DFT results

Calculations on CaYPt2 in P4/mmm with r²SCAN yield a volumetric mass density of 10.20 g/cc, a formation energy ΔEcp relative to the most competing phases of 25 meV atom⁻¹, a cohesive energy of 5.54 eV atom⁻¹ and a Fermi-level density of states of 0.43 per eV per atom.

Calculations on ordered CuTe0.5Se0.5 in P4mm with r²SCAN yield a volumetric mass density of 6.48 g/cc, a cohesive energy of 3.27 eV atom⁻¹ and a Fermi-level density of states of 0.635 per eV per atom.

With r²SCAN, we obtain for the magnesium platinum fluoride MgPtF6 in R-3 a volumetric mass density of 5.65 g/cc, a formation energy ΔEcp relative to the most competing phases of -85 meV atom⁻¹ and a cohesive energy of 4.01 eV atom⁻¹.

With r2SCAN+rVV10, we obtain for KZnAs in P-6m2 a volumetric mass density of 3.84 g/cc, a formation energy ΔEcp relative to the most competing phases of 10 meV atom⁻¹ and a cohesive energy of 2.47 eV atom⁻¹.